DFT results

At the r²SCAN+U+rVV10 level, NiCo3O8 in R-3m shows a vibrational free energy F$_{vib}$ at T = 50 K of 86 meV/atom, a vibrational free energy F$_{vib}$ at T = 100 K of 85 meV/atom, a vibrational free energy F$_{vib}$ at T = 200 K of 80 meV/atom, a vibrational free energy F$_{vib}$ at T = 298 K of 70 meV/atom, a vibrational free energy F$_{vib}$ at T = 600 K of 8 meV/atom and a vibrational free energy F$_{vib}$ at T = 1000 K of -129 meV/atom.
At the r²SCAN level, Dy2NiAs2 in P63/mmc shows a spectral width of the hyperbolic regime of 0.14 eV and a mean interband ε″ (800–2500 nm) of 14.